Co$_2$Cs$_2$O$_5$ (space group Cmcm)
functional: r²SCAN+U
ρ$_{calc}$: 3.87 g/cc
energy relative to the most stable decomposition products: 103 meV atom⁻¹

NSnSr$_3$ (space group Pm-3m)
functional: DFT-PBE
formation energy per atom: -0.63 eV per atom

Cl$_3$TlZn (space group P2$_1$2$_1$2$_1$)
functional: r²SCAN+rVV10
formation energy per atom: -1.36 eV per atom

H$_5$K$_2$N (space group P3m1)
functional: DFT-PBE
calculated VBM–CBM gap: 3.78 eV

CdCuMg$_3$Sm (space group Cmmm)
functional: DFT-r2SCAN
ρ$_{calc}$: 5.04 g/cc
energy relative to the most stable decomposition products: 47 meV atom⁻¹
density of states at the Fermi level: 0.48 per eV per atom

W3Si (space group Pm-3n), on the lattice of Cr3Si
functional: DFT-PBEsol
calculated VBM–CBM gap: 0.00 eV
experimental value: unstrained W3Si (A15, Pm-3n): band gap = 0 eV (a metal, no gap)

AuBa$_2$O$_3$Sb (space group P3m1)
functional: r²SCAN+rVV10
ρ$_{calc}$: 5.72 g/cc
cohesive energy (E$_{coh}$): 4.57 eV per atom

chromium dichloride (CrCl$_2$) (space group P2$_1$/c)
functional: r²SCAN+rVV10
formation energy per atom: -1.44 eV per atom
experimental value: CrCl2 (orthorhombic, Pnnm): formation enthalpy = -94.5 kcal/mol (298 K)

rock-salt baria
functional: DFT-HSE06
magnetic moment: 0.00 μB/atom

BeCu$_2$GeS$_4$ (space group I-42m)
functional: an optimally tuned hybrid with spin-orbit coupling
calculated VBM–CBM gap: 1.71 eV

BaLa$_2$MnSe$_5$ (space group I4/mcm)
functional: r²SCAN+rVV10
ρ$_{calc}$: 5.83 g/cc
energy relative to the most stable decomposition products: -5 meV atom⁻¹
cohesive energy (E$_{coh}$): 5.14 eV per atom

1T-titanium(IV) telluride (space group P-3m1)
functional: linear response in PBEsol
λ$_{ep}$: 0.36